Simulation summary

Compound	Symmetry	Theory	Remark	Bulk-to-shear modulus ratio	Compressional wave velocity [km/s]	S-wave velocity VS [km/s]	vm [km/s]	θD [K]	Lower limit of lattice thermal conductivity [W m⁻¹ K⁻¹]
Ag₂ScInS₄	I4̄, #82	r2SCAN	-	5.03	4.18	1.66	1.88	193	0.50
TiPdAl5	P4/mmm	r2SCAN	metallic, and in good metals electrons carry most of the heat	1.93	6.87	3.80	4.23	498	1.3